Computed values

crystal & symmetry & system & theory & first-shell Zr bond distance (max.) [Å] & volume change [%] \\
\hline
Cd$_{5}$FeZr$_{6}$ & Immm, No. 71 & at 2 GPa & r²SCAN & 3.235 & -1.849 \\